* NbSbO5 (#9): PBE cell volume 344.2 Å³, number of formula units Z 4, volume per atom 12.29 Å³
* TlGaSe2 (thallium gallium selenide) (#31): LDA cell volume 189.3 Å³, number of formula units Z 2
* CdLuAsS (#160): r²SCAN-L cell volume (hexagonal axes) 345.9 Å³, number of atoms in the cell 12
* Sc10Ge4N3 (#139): r2SCAN cell volume 585.1 Å³, number of atoms in the cell 34, volume per atom 17.21 Å³
* Sn2CGe (#160): PET-OMAD-S (machine-learned potential) cell volume (hexagonal axes) 259.4 Å³, number of formula units Z 3
* Pd3PtZn6 (#11): r2SCAN cell volume 281.4 Å³, number of atoms in the cell 20
* HfIrSb (#111): vdW-DF3-opt2 cell volume 256.4 Å³, number of atoms in the cell 12
* RbCoSe2 (#119): HISS cell volume 202.9 Å³, number of atoms in the cell 8
* Eu3In2P4 (#58): vdW-DF3-opt2 cell volume 437.9 Å³, number of atoms in the cell 18, volume per atom 24.33 Å³
* Ba2SrCaAu (P4/mmm): r2SCAN cell volume (Z = 1) 249.1 Å³, volume per atom 49.83 Å³
* Tl3SbS3 (#160): PBE cell volume (hexagonal axes, Z = 3) 637.4 Å³
* MgTiIrGa (#216): r2SCAN cell volume 243.8 Å³, number of formula units Z 4, volume per atom 15.24 Å³
* VAsO5 (vanadium(V) oxide arsenate) (#1): r2SCAN cell volume (14 atoms) 242.8 Å³
* Cu3Zn3P4 (#215): PBEsol cell volume 161.8 Å³, number of formula units Z 1
* Hf2NbTi2C5 (#44): PET-MAD-S 1.6 (machine-learned potential) cell volume (20 atoms) 226.4 Å³
* CuHgCl4 (#14): r²SCAN+rVV10 cell volume 263.0 Å³, number of formula units Z 2, volume per atom 21.92 Å³
* KSr2AtO6 (R-3): r2SCAN cell volume (hexagonal axes, 30 atoms) 497.4 Å³, volume per atom 16.58 Å³
* ZrCoNiAl (#216): r2SCAN cell volume (Z = 4) 227.4 Å³, volume per atom 14.21 Å³
* Sr2GaSn (#38): r2SCAN cell volume (Z = 2) 264.3 Å³, volume per atom 33.04 Å³
* CaBa3O8 (#148): SevenNet-l3i5 (machine-learned potential) cell volume (hexagonal axes, 36 atoms) 631.4 Å³, volume per atom 17.54 Å³
* Mg2LaNbO6 (#87): r²SCAN+rVV10 cell volume (20 atoms) 275.3 Å³, volume per atom 13.76 Å³
* Mn3Ir (#194): r²SCAN+rVV10 cell volume (Z = 2) 90.43 Å³
* Li11Mg2Ga5Al6O24 (#1): r2SCAN cell volume (Z = 1) 504.0 Å³
* VTiNbO6 (#8): PBE cell volume 211.1 Å³, number of atoms in the cell 18, volume per atom 11.73 Å³